First-principles data

| crystal | symmetry | functional | total spin moment per formula unit [μB] |
|---|---|---|---|
| rhombohedral Am2ON | R-3m | DFT-r2SCAN | 13.0 |
| YSc2Te4 | C2/m | r2SCAN+rVV10 | 0.00 |